Calculated properties

Crystal	Symmetry	Functional	Volume [A^3/atom]
LaB2C4	Cmcm	r2SCAN meta-GGA	12.2